Computed values

Compound  Space group  Method  Convex hull distance ΔE_hull [meV/atom]  Cohesive energy (E_coh) [eV atom⁻¹]  Density of states at the Fermi level [per eV per atom]  Bare electronic specific heat coefficient γ [mJ/(mol K²)]  Mass density [g/cm3]
V4Fe  No. 12  r2SCAN meta-GGA  41  4.70  0.85  9.95  6.80